DFT results

| Crystal | Space group | Theory | Magnetic moment on the copper atom [Bohr magnetons] |
|---|---|---|---|
| Cu2F6Rb3 | #139 | r2SCAN+U | 0.42 |